{"formula": "beryllium cadmium lead arsenide BeCdPb2As4", "sg": "#82", "case": "-2.4% uniaxial strain along [110]", "xc": "r2SCAN", "mean atomic volume [Å³/atom]": 26}
{"formula": "V-Mn compound V2Mn", "sg": "#139", "case": "-1.5% biaxial strain in the (110) plane", "xc": "HISS", "DOS within ~0.2 eV of EF [states/eV per atom]": 0.350, "average electron speed at the Fermi level [10⁵ m/s]": 5.728, "E_strain [meV per atom]": 7.657, "average of the two in-plane principal stresses (tension taken as positive) [GPa]": -7.095}